Simulation summary

PBEsol+DMFT gives Co2NiIn3 [P4/mmm, no. 123] an electronic specific heat coefficient of 23.646 mJ/(mol K²). r²SCAN predicts that Nb4Mo3Ru [Pmmm, no. 47] has an E_hull of 3 meV atom⁻¹, a cohesive energy per atom of 6.33 eV atom⁻¹, a DOS at the Fermi level of 0.54 per eV per atom, a γ_band of 10.08 mJ/(mol K²) and a density ρ of 9.59 g/cc. r2SCAN+rVV10 gives SnI2O6F2 [P21, no. 4] a heat capacity at constant volume (50 K) of 43 J/(mol K), a heat capacity at constant volume (100 K) of 102 J/(mol K), a heat capacity at constant volume (200 K) of 175 J/(mol K), a heat capacity at constant volume (298 K) of 212 J/(mol K), a heat capacity at constant volume (600 K) of 254 J/(mol K) and a heat capacity at constant volume (1000 K) of 266 J/(mol K). r²SCAN gives Ba8PdAu4 [R-3m, no. 166] an E_hull of 21 meV atom⁻¹, a cohesive energy per atom of 3.21 eV atom⁻¹, a DOS at the Fermi level of 0.68 per eV per atom, a γ_band of 20.8 mJ/(mol K²), a density ρ of 5.68 g/cc and a formation energy E_f calculated with spin–orbit coupling (SOC) of -0.584 eV atom⁻¹.